orthorhombic YSc3Rh [No. 57]; GGA-PBE; unit cell volume (Z = 4) 478.4 Å³; volume per atom 23.92 Å³